Simulation summary

r2SCAN run on NiZr6Si5 [C2/m], closely spaced impurity pair finished: shortest distance between the two Ni atoms = 2.456 Å